DFT-PBEsol gives orthorhombic NiCoCeLaN [Imma] a density of 7.769 g/cm³, a mean distance to the nearest neighbour of 2.317 Å, a lattice constant a of 7.024 Å, a lattice constant b of 7.081 Å, a lattice constant c of 7.060 Å and a mean distance from La to its 2 nearest neighbours of 2.568 Å.